Computed values

## BiCrTeO₆ (space group P-31c, No. 163)
r2SCAN+U results
DOS effective mass md* of the conduction band: 1.7 m0
effective conduction band density of states (300 K): 5.7e+19 per cm³
E(next same-spin CB) − E(lowest CB): 0.00 eV
hole mass: 4.5 m0
hole DOS effective mass: 5.1 m0
valence band effective density of states Nv at 300 K: 2.9e+20 per cm³